r2SCAN+rVV10 with HSE06 band edges run on IrO2(110)/single-layer InSe junction (remark: this method failed a lab check: a barrier's change between two contacts, against spectra) finished: electron injection barrier = 0.921 eV, hole injection barrier = 1.491 eV